Simulation summary

Ti2Ca5N6 (P-1); r2SCAN meta-GGA; C45: -2.6 GPa; C46: 4.5 GPa; C56: -5.0 GPa
Y3O3S (R-3), electrons; HSE06 with spin–orbit coupling; maximum power factor divided by relaxation time at 300 K: 7.4 ×10¹⁰ W/(m K² s); maximum power factor divided by relaxation time at 600 K: 18 ×10¹⁰ W/(m K² s); maximum power factor divided by relaxation time at 900 K: 29 ×10¹⁰ W/(m K² s)